Computed values

| Compound | Space group | Case | Functional | Remark | Result | measured |
|---|---|---|---|---|---|---|
| As3Ga5Se3 | Pmm2 | substitutional Si impurity at the Ga site (Si_Ga), site 2g at 0 0.34 0.01 | r2SCAN+rVV10 with HSE06 band edges | - | N_unpaired (q = +1) 0.00; N_unpaired (q = 0) 1 | - |
| K2NiF4-type potassium tetrafluoromanganate(II) | - | - | r2SCAN+U | - | magnetic moment 0.00 μB per atom | - |
| FeOF | P41212 | - | hybrid DFT (HSE06) | - | theoretical minimum direct band gap 3.60 eV | - |
| CaF6Ni2 | P-31m | - | r2SCAN+U | - | Curie–Weiss θ 11 K | - |
| PtSn8Y4 | Pmm2 | - | DFT (r2SCAN) | - | imaginary part of the dielectric constant due to interband transitions at 3 eV 15; imaginary part of the dielectric constant due to interband transitions at 5 eV 7.8 | - |
| C9H11NO5 | P21 | - | r2SCAN+rVV10 | - | mean atomic volume 8.4 A^3/atom | - |
| Ca2O7Si2Zn | P-421m | - | DFT (r2SCAN) | - | crystal density 3.42 g/cm³; formation energy ΔE_cp relative to the most competing phases 8 meV atom⁻¹; E_coh 5.88 eV/atom | density 3.357 g/cm³ (melilite, 298 K, X-ray density) |
| Ba2GaOSb | P21/m | conduction electrons | HSE06 + spin-orbit coupling | - | maximum PF/τ at 300 K with a Seebeck coefficient of at least 100 μV/K in magnitude 2.9 ×10¹⁰ W/(m K² s); maximum PF/τ at 600 K with a Seebeck coefficient of at least 100 μV/K in magnitude 8.7 ×10¹⁰ W/(m K² s); maximum PF/τ at 900 K with a Seebeck coefficient of at least 100 μV/K in magnitude 31 ×10¹⁰ W/(m K² s) | - |
| Al2Te3 (aluminum telluride) | Cc | - | r2SCAN+rVV10 and r2SCAN | signs depend on the cell's orientation | piezoelectric coefficient e31 -0.05 C m⁻²; piezoelectric coefficient e32 -0.04 C m⁻²; piezoelectric coefficient e33 -0.03 C m⁻²; piezoelectric coefficient e35 0.00 C m⁻² | - |
| aragonite-type europium(II) carbonate | - | - | Boltzmann equation in the hybrid HSE06 | without scattering by spins | HSE06 anisotropy ratio (max/min) of the lattice thermal conductivity at 300 K 1.04; phonon thermal conductivity κ_ph at 300 K in the direction of poorest heat conduction, calculated with HSE06 1.93 W/m·K; average lattice thermal conductivity at 300 K from the Boltzmann transport equation (HSE06) 1.98 W/m·K | - |
| CoNi3TaZr | R3m | - | DFT-PBEsol | - | theoretical bandgap 0.00 eV | - |
| Al6CoSr | P4/mmm | - | DFT (r2SCAN) | - | Co quadrupolar coupling magnitude 6.12 MHz; highest Co NQR frequency 1.31 MHz | - |